Calculated properties

## Ta2Ir3B5 (Imm2)
r2SCAN results
volume of the unit cell (Z = 2): 219.2 Å³

## CdZnSn2O6 (R3)
MACE-MPA-0+D3(BJ) (machine-learned potential) results
unit cell volume (hexagonal axes): 371.1 Å³
number of formula units Z: 3
volume per atom: 12.37 Å³

## L12 Zn3Nb
PET-OMAD-S (machine-learned potential) results
unit cell volume (Z = 1): 58.32 Å³

## diamond-cubic Ge (Fd-3m)
r2SCAN results
unit cell volume (8 atoms): 183.3 Å³

## BaRu2Ge2B (P4/mmm)
r2SCAN results
conventional cell volume: 111.1 Å³
number of formula units Z: 1

## AlGa2As3 (Imm2)
PET-OMAD-S (machine-learned potential) results
unit cell volume (12 atoms): 273.6 Å³

## ordered Hg0.5Zn0.5S0.75Se0.25 (P3m1)
PBE results
volume of the conventional unit cell: 196.0 Å³
number of atoms in the cell: 8
volume per atom: 24.51 Å³

## HgIn2Te3Se (Cm)
AM05 results
unit cell volume: 477.3 Å³
number of formula units Z: 2

## AlAgPtPd (I4/mmm)
SevenNet-0 (machine-learned potential) results
unit cell volume: 248.4 Å³
number of formula units Z: 4

## V2TiCrRbO8 (Cm)
r2SCAN+U results
unit cell volume: 359.1 Å³
number of formula units Z: 2
volume per atom: 13.81 Å³

## MgNi2AgSc4 (R-3m)
r2SCAN results
volume of the conventional unit cell (hexagonal axes): 438.6 Å³
number of formula units Z: 3

## Ru2BaO6 (P-31m)
r2SCAN results
volume of the unit cell (Z = 1): 133.0 Å³

## C40 CrSi2
LDA results
unit cell volume: 102.6 Å³
number of formula units Z: 3

## BiHg2Br (P3m1)
PET-OMAD-S (machine-learned potential) results
unit cell volume (Z = 1): 125.1 Å³

## GaNi3B (R-3m)
PET-OMat-S (machine-learned potential) results
unit cell volume (hexagonal axes, 15 atoms): 166.2 Å³

## K2LiAlH6 (Fm-3m)
TPSSh results
volume of the conventional unit cell (Z = 4): 460.8 Å³
volume per atom: 11.52 Å³

## ZrGeTe (P4/nmm)
MACE-MPA-0 (machine-learned potential) results
cell volume V (6 atoms): 129.7 Å³
volume per atom: 21.61 Å³

## ZnCs2Cl2Br2 (I4/mmm)
r2SCAN-L results
volume of the unit cell (Z = 2): 459.1 Å³

## Li2Fe3N3 (P1)
r2SCAN results
cell volume V (Z = 1): 80.00 Å³

## Al2CeLaO6 (R32)
r2SCAN+U results
unit cell volume (hexagonal axes): 324.9 Å³
number of formula units Z: 3

## WCrI2Cl4 (P-1)
r2SCAN+U results
cell volume (Z = 1): 253.8 Å³

## PrVO3 (Pnma)
HSE06 results
conventional cell volume (Z = 4): 239.0 Å³

## PdPtNi2Te8 (C2/m)
rVV10 results
cell volume V (24 atoms): 605.6 Å³
volume per atom: 25.23 Å³

## MnTa4 (I4/m)
BEEF-vdW results
cell volume V (10 atoms): 168.5 Å³
volume per atom: 16.85 Å³